First-principles data

* CsEuN3H6 (space group C2/c): r2SCAN meta-GGA magnetic moment 6.91 μB per formula unit